formula & symmetry & functional & bulk modulus B [GPa] \\
\hline
Be$_3$S$_3$SeZn & P3m1, No. 156 & DFT (PBEsol) & 86 \\
aluminium orthovanadate (AlVO$_4$) & C2/m, No. 12 & DFT (PBEsol) & 171 \\
Cu$_4$Si$_4$Zr$_3$ & Immm, No. 71 & DFT (r2SCAN) & 156 \\
AsSn$_2$Te & P$\bar{3}$m1, No. 164 & r2SCAN+rVV10 & 56 \\
CuPdAsO6 & P-31c & DFT (r2SCAN) & 169 \\
MgMoO$_6$Ta & P4$_2$nm, No. 102 & r2SCAN+U & 195 \\
lithium platinate (Li$_2$PtO$_3$) & Fddd, No. 70 & DFT (r2SCAN) & 116 \\
AlAsGa$_2$Se$_3$ & Cm, No. 8 & r2SCAN+rVV10 & 47 \\
C$_4$PV$_4$W & R$\bar{3}$m, No. 166 & DFT (PBEsol) & 283 \\
C$_2$UW & Pnma, No. 62 & DFT (r2SCAN) & 254 \\
F$_8$K$_3$Pa & I4/mmm, No. 139 & DFT (r2SCAN) & 37 \\
CsI$_6$LuRb$_2$ & R3, No. 146 & PET-MAD-S 1.6+D3(BJ) (machine-learned potential) & 10 \\
O$_8$Pt$_3$Sn & Pm, No. 6 & DFT (r2SCAN) & 84 \\
Be$_2$N$_3$P & Cmc2$_1$, No. 36 & DFT (PBEsol) & 226 \\
thorium nitride fluoride (ThNF) & R$\bar{3}$m, No. 166 & DFT (r2SCAN) & 147 \\
NbNi$_2$Rh & P4/mmm, No. 123 & DFT (PBEsol) & 248 \\